HfS₆SnZr in #156
functional: r²SCAN+D3(BJ)
conventional cell volume: 203.5 Å³
number of atoms in the cell: 9

K₂O₆TeTi in #38
functional: PBEsol
unit-cell volume (Z = 2): 246.8 Å³
volume per atom: 12.34 Å³

TiHf2C2N in I4mm
functional: PBEsol
volume of the conventional unit cell: 135.0 Å³
number of formula units Z: 2

Ag₆Bi₂C₄O₁₆S in #203
functional: r2SCAN
volume of the unit cell (Z = 8): 3216 Å³
volume per atom: 13.86 Å³

Bi2SeS2 in R-3m
functional: r²SCAN+rVV10
volume of the conventional unit cell (hexagonal axes): 407.2 Å³
number of formula units Z: 3
volume per atom: 27.15 Å³

Cs2MoBr5Cl in Fmm2
functional: r²SCAN+U+rVV10
cell volume V (Z = 4): 1193 Å³

CaO₃Sr₂ in #164
functional: r2SCAN
unit cell volume: 96.06 Å³
number of formula units Z: 1
volume per atom: 16.01 Å³

ZnGeN2 in Pmc21
functional: r2SCAN
volume of the unit cell: 91.04 Å³
number of atoms in the cell: 8

GeO₅SnSr in #15
functional: r2SCAN
unit cell volume: 434.2 Å³
number of atoms in the cell: 32
volume per atom: 13.57 Å³

PbZnS2 in P-6m2
functional: LDA
volume of the unit cell (Z = 2): 206.6 Å³

HoAlO3 in Pnma
functional: r²SCAN+U
volume of the unit cell (Z = 4): 201.2 Å³

CeFeGe₂ in #63
functional: HSE12s
remark: doubtful: it relaxed to a cell whose proportions differ from the given one's by over 8%
unit-cell volume: 283.4 Å³
number of atoms in the cell: 16